Computed values

MgCd2ZnTe4 (Pmm2) by PET-MAD-S 1.6 (machine-learned potential) → cell volume V 264.2 Å³, number of atoms in the cell 8
intermetallic Pd<sub>2</sub>Ga<sub>3</sub> (P6<sub>3</sub>/mmc, no. 194) by rMS-RPBEl → cell volume V (10 atoms) 171.3 Å³
trigonal Pb3SSeTe (#156) by DFT (PBEsol) → cell volume V (Z = 1) 224.5 Å³
CsScSe<sub>2</sub> (cesium scandium selenide) (R3m, no. 160) by DFT (PBEsol) → cell volume V (hexagonal axes, Z = 3) 336.1 Å³, volume per atom 28.01 Å³
CsK<sub>2</sub>Ag<sub>3</sub>C<sub>6</sub> (cesium potassium silver carbide) (C2/m, no. 12) by DFT (PBEsol) → cell volume V 619.1 Å³, number of atoms in the cell 24
TlKH<sub>2</sub>F<sub>4</sub> (I422, no. 97) by hybrid DFT (HSE06) → cell volume V 243.4 Å³, number of atoms in the cell 16, volume per atom 15.21 Å³
Heusler GaVMn<sub>2</sub> (Fm-3m, no. 225) by DFT (PBEsol) → cell volume V 188.6 Å³, number of atoms in the cell 16
2H-vanadium disulfide (P6<sub>3</sub>/mmc, no. 194) by r²SCAN+rVV10 → cell volume V (Z = 2) 106.3 Å³
Ta3HfV2C6 (P4mm) by r²SCAN+SOC → cell volume V 128.4 Å³, number of atoms in the cell 12
intermetallic Mg<sub>5</sub>Pt<sub>2</sub>Sn (R-3m, no. 166) by DFT (r2SCAN) → cell volume V (hexagonal axes, Z = 3) 439.9 Å³
Ti<sub>4</sub>MoN<sub>5</sub> (titanium molybdenum nitride) (P-6m2, no. 187) by DFT (LDA) → cell volume V 94.00 Å³, number of atoms in the cell 10
Sr<sub>6</sub>AsN (C2/m, no. 12) by r²SCAN+D3(BJ) → cell volume V (16 atoms) 625.5 Å³
intermetallic VRh<sub>3</sub>Ga<sub>2</sub> (P-3m1, no. 164) by DFT (PBE) → cell volume V 84.00 Å³, number of atoms in the cell 6, volume per atom 14.00 Å³
HfSe (hafnium selenide) (F-43m, no. 216) by MS-PBEl → cell volume V 209.6 Å³, number of atoms in the cell 8
Cd<sub>3</sub>Mg<sub>2</sub>Se<sub>4</sub>Te (Cm, no. 8) by SevenNet-l3i5+D3(BJ) (machine-learned potential) → cell volume V 578.5 Å³, number of atoms in the cell 20, volume per atom 28.93 Å³
LiCa<sub>2</sub>Ge<sub>3</sub> (lithium calcium germanide) (Pnnm, no. 58) by DFT (r2SCAN) → cell volume V (Z = 4) 535.7 Å³, volume per atom 22.32 Å³